DFT results

| compound | symmetry | method | result |
|---|---|---|---|
| RbCuZrSe3 | Cmcm | r2SCAN+rVV10 | density 5.31 g/cm³; energy above competing phases -83 meV/atom; cohesive energy 4.50 eV/atom |
| ScPd2Cd | Fm-3m | DFT-r2SCAN | net moment 0.00 μB per atom |